DFT results

When CuTaS3 [No. 62] is calculated with strained cells' levels (r2SCAN, without spin-orbit coupling), the holes' deformation potential is 2.0 eV.

When Te7S2 [No. 5] is calculated with strained cells' levels (r2SCAN, without spin-orbit coupling), the holes' deformation potential is 2.4 eV.

When In4S3 [No. 12] (temperature: 600, bands: hse06, carriers: holes, doping: 19) is calculated with strained cells' levels (r2SCAN, without spin-orbit coupling), the holes' deformation potential is 2.3 eV.

We ran strained cells' levels (r2SCAN, without spin-orbit coupling) on Zr2N2Se [P63/mmc] and found that its holes' deformation potential is 0.8 eV.